DFT results

formula & symmetry & case & method & result \\
\hline
neptunium dodecaboride & Fm-3m, no. 225 & - & r²SCAN, with independent particles & optical constant k of the film at 365 nm 2.34; film refractive index at 365 nm 2.31 \\
CsSi(P$_2$O$_7$)F & P2$_1$, no. 4 & electrons & HSE06 with spin–orbit coupling & Seebeck coefficient α for a doping density of 1e+18/cm³ at 900 K -554 μV K⁻¹; Seebeck coefficient α for a doping density of 1e+19/cm³ at 900 K -356 μV K⁻¹; Seebeck coefficient α for a doping density of 1e+20/cm³ at 900 K -171 μV K⁻¹ \\